DFT results

Formula, Symmetry, Theory, Remark, Result
PtFeCo3Ni3, "C2/m, No. 12", revPBE, another spin order may be lower, magnetic moment per formula unit 10.02 μB
CoCrF5, "C2/c, No. 15", r²SCAN+U, -, net magnetic moment 0.00 μB per formula unit